DFT results

AMSET without the carriers' screening of phonons (r²SCAN's bands fitted to HSE06's, with spin-orbit coupling) gives tetragonal Li$_{2}$MgGeTe$_{4}$ (I$\bar{4}$, no. 82) a polar optical phonon (POP) fraction of intrinsic hole scattering at 600 K of 92 %, a ratio of the maximum p-type power factor along the best axis to the worst-axis power factor at the same carrier concentration (AMSET, 600 K) of 1.1, a maximum p-type power factor along the best axis at 600 K from AMSET of 9.9 μW/(cm K²), a p-type conductivity at p = 10¹⁹ cm⁻³ and 600 K (AMSET) of 20 S/cm and a μ$_{p}$ from AMSET at 600 K and 10¹⁹ holes/cm³ of 13 cm2/V·s.
AMSET without the carriers' screening of phonons (r²SCAN's bands fitted to HSE06's, with spin-orbit coupling) predicts that alpha-KNO$_{3}$ (Pnma, no. 62) has a polar optical phonon (POP) fraction of intrinsic hole scattering at 600 K of 98 %, a ratio of the maximum p-type power factor along the best axis to the worst-axis power factor at the same carrier concentration (AMSET, 600 K) of 4.7, a maximum p-type power factor along the best axis at 600 K from AMSET of 0.9 μW/(cm K²), a p-type conductivity at p = 10¹⁹ cm⁻³ and 600 K (AMSET) of 0.00 S/cm and a μ$_{p}$ from AMSET at 600 K and 10¹⁹ holes/cm³ of 0.0 cm2/V·s.